Calculated properties

[r2SCAN+rVV10] Tl3PaBr7 (Cm): distance to the convex hull = 51 meV per atom, cohesive energy = 3.48 eV atom⁻¹, mass density = 6.00 g/cm³, formation energy per atom including spin-orbit coupling = -1.220 eV atom⁻¹